Calculated properties

According to HSE, magnesium niobium nitride (Mg2NbN3) (C2/c) has an aa component of the lattice thermal conductivity tensor at room temperature (phonon Boltzmann equation, DFT-HSE06) of 27.28 W m-1 K-1, a lattice thermal conductivity κ_b at room temperature from HSE06 BTE calculations of 13.42 W m-1 K-1, a κ_L along c at room temperature (HSE06, phonon BTE) of 26.89 W m-1 K-1, a HSE06 BTE mean free path Λ_50 at 50% thermal conductivity accumulation at room temperature of 108.1 nm, an isotopically pure mean κ_L at room temperature (HSE06, BTE) of 20.00 W m-1 K-1 and a four-phonon scattering fraction for heat-carrying phonons at room temperature (BTE, HSE06) of 4.3 %.
At the HSE level, CuIn2PSe2 (I-4m2) shows an aa component of the lattice thermal conductivity tensor at room temperature (phonon Boltzmann equation, DFT-HSE06) of 8.82 W m-1 K-1, a lattice thermal conductivity κ_b at room temperature from HSE06 BTE calculations of 8.82 W m-1 K-1, a κ_L along c at room temperature (HSE06, phonon BTE) of 6.13 W m-1 K-1, a HSE06 BTE mean free path Λ_50 at 50% thermal conductivity accumulation at room temperature of 281.7 nm, an isotopically pure mean κ_L at room temperature (HSE06, BTE) of 7.96 W m-1 K-1 and a four-phonon scattering fraction for heat-carrying phonons at room temperature (BTE, HSE06) of 18.2 %.
At the HSE level, stannite CuZn2InS4 shows an aa component of the lattice thermal conductivity tensor at room temperature (phonon Boltzmann equation, DFT-HSE06) of 13.41 W m-1 K-1, a lattice thermal conductivity κ_b at room temperature from HSE06 BTE calculations of 13.41 W m-1 K-1, a κ_L along c at room temperature (HSE06, phonon BTE) of 13.53 W m-1 K-1, a HSE06 BTE mean free path Λ_50 at 50% thermal conductivity accumulation at room temperature of 265.6 nm, an isotopically pure mean κ_L at room temperature (HSE06, BTE) of 13.61 W m-1 K-1 and a four-phonon contribution to the total scattering rate of heat-carrying phonons at room temperature (HSE06) of 16.7 %.
At the HSE level, calcium aluminum nitride (Ca3AlN3) (P6_3/m) shows an aa component of the lattice thermal conductivity tensor at room temperature (phonon Boltzmann equation, DFT-HSE06) of 6.74 W m-1 K-1, a lattice thermal conductivity κ_b at room temperature from HSE06 BTE calculations of 6.74 W m-1 K-1, a κ_L along c at room temperature (HSE06, phonon BTE) of 9.38 W m-1 K-1, a HSE06 BTE mean free path Λ_50 at 50% thermal conductivity accumulation at room temperature of 36.1 nm, an isotopically pure mean κ_L at room temperature (HSE06, BTE) of 7.70 W m-1 K-1 and a four-phonon scattering fraction for heat-carrying phonons at room temperature (BTE, HSE06) of 4.5 %.
At the HSE level, Cu2GaAlO4 (P-3m1) shows an aa component of the lattice thermal conductivity tensor at room temperature (phonon Boltzmann equation, DFT-HSE06) of 31.03 W m-1 K-1, a lattice thermal conductivity κ_b at room temperature from HSE06 BTE calculations of 31.03 W m-1 K-1, a κ_L along c at room temperature (HSE06, phonon BTE) of 51.96 W m-1 K-1, a HSE06 BTE mean free path Λ_50 at 50% thermal conductivity accumulation at room temperature of 141.7 nm, an isotopically pure mean κ_L at room temperature (HSE06, BTE) of 38.66 W m-1 K-1 and a four-phonon scattering fraction for heat-carrying phonons at room temperature (BTE, HSE06) of 6.9 %.
At the HSE level, barium copper scandium telluride (BaCuScTe3) (Cmcm) shows an aa component of the lattice thermal conductivity tensor at room temperature (phonon Boltzmann equation, DFT-HSE06) of 2.46 W m-1 K-1, a lattice thermal conductivity κ_b at room temperature from HSE06 BTE calculations of 0.96 W m-1 K-1, a κ_L along c at room temperature (HSE06, phonon BTE) of 1.29 W m-1 K-1, a HSE06 BTE mean free path Λ_50 at 50% thermal conductivity accumulation at room temperature of 13.4 nm, an isotopically pure mean κ_L at room temperature (HSE06, BTE) of 1.58 W m-1 K-1 and a four-phonon scattering fraction for heat-carrying phonons at room temperature (BTE, HSE06) of 12.1 %.